Calculated properties

HSE06 predicts that a nearest-neighbor Bi_Ge–H_i pair in germanium has a binding energy (positive if they attract) (Fermi level at the valence band's top) of 0.20 eV, a binding energy (positive if they attract) (Fermi level at mid-gap) of 0.95 eV, a binding energy (positive if they attract) (Fermi level at the conduction band's bottom) of 1.10 eV and a binding energy (positive if they attract) (between neutral defects) of 1.62 eV.
r²SCAN gives Pd5CoAs (P4/mmm) an interband ε2 (3 eV) of 13 and an interband ε2 (5 eV) of 4.8.
PBEsol+SOC gives GaFe3 (Immm) (+2% uniaxial strain along [010], other dimensions held) a net magnetic moment of 1.75 μB/atom.
r2SCAN + spin-orbit coupling predicts that CaMnO3 (I4/mcm) has a magnetic anisotropy constant of 0.15 MJ/m³ and a magnetic anisotropy energy of 0.048 meV per magnetic atom.